Task: estimate the r2SCAN result for ErPdGa₂ (#63).
Answer: mean Bader charge (Er) 1.60 e, mean Bader charge (Pd) -1.16 e and mean Bader charge (Ga) -0.22 e

Task: estimate the r2SCAN result for MnCoZn₂ (#139).
Answer: mean Bader charge (Mn) 0.42 e, mean Bader charge (Co) -0.30 e and mean Bader charge (Zn) -0.06 e

Q: What does r2SCAN+U give for CeBr₂Cl (#11)?
A: The mean Bader charge (Ce) is 2.05 e, the mean Bader charge (Br) is -0.67 e and the mean Bader charge (Cl) is -0.72 e.

Task: estimate the r2SCAN+U result for RbEuMnO3 (Cmcm).
Answer: mean Bader charge (Rb) 0.84 e, mean Bader charge (Eu) 1.92 e, mean Bader charge (Mn) 1.38 e and mean Bader charge (O) -1.38 e